Calculated properties

The (010) surface of Ag2SnSe3 in Cmc21 (11.0 Å film) was studied in HSEsol, where its conduction band minimum below the vacuum level equals 4.63 eV. The (120) surface of Ag15Cd4O20 in P4/m was studied in DFT (r2SCAN) (remark: perhaps lowered by a distortion), where its surface energy σ equals 0.50 J/m2.